Computed values

BaCr(PO4)2 in C2/m by r2SCAN+U → G 46.7 GPa, Young's modulus E 116 GPa, Poisson's ratio (μ) 0.24, crystallographic density Dx 3.97 g/cm^3, bulk modulus 64.3 GPa, universal anisotropy 0.69
calcium manganese cobalt phosphide (CaMnCoP2) in I-4m2 by DFT-r2SCAN → G 39.1 GPa, Young's modulus E 96.9 GPa, Poisson's ratio (μ) 0.24, crystallographic density Dx 4.44 g/cm^3, bulk modulus 55.1 GPa, universal anisotropy 1.5
Ag2GeS3 in P21/c by DFT-r2SCAN → G 13.1 GPa, Young's modulus E 35.3 GPa, Poisson's ratio (μ) 0.35, crystallographic density Dx 4.78 g/cm^3, bulk modulus 38.6 GPa, universal anisotropy 0.17; vs experimental value: Ag2GeS3 (orthorhombic, Cmc21): density 4.828 g/cm³ (calculated from lattice parameters, X-ray)
thorium bismuth arsenide (Th3Bi2As) in P-3m1 by r2SCAN+rVV10 → G 34 GPa, Young's modulus E 90 GPa
potassium sodium technetium oxide (KNaTc2O6) in P4/mmm by DFT-r2SCAN → G 112 GPa, Young's modulus E 284 GPa
Sr2Ag4ZnGa3 in P-4m2 by DFT-r2SCAN → G 16.6 GPa, Young's modulus E 45.7 GPa, Poisson's ratio (μ) 0.37, crystallographic density Dx 6.71 g/cm^3, bulk modulus 60.6 GPa, universal anisotropy 1.4
Si2BP in I-42d by DFT-r2SCAN → G 106 GPa, Young's modulus E 249 GPa
Sc12Co6Te in Im-3 by DFT-r2SCAN → G 34.6 GPa, Young's modulus E 90.3 GPa, Poisson's ratio (μ) 0.31, crystallographic density Dx 4.65 g/cm^3, bulk modulus 77.4 GPa, universal anisotropy 0.15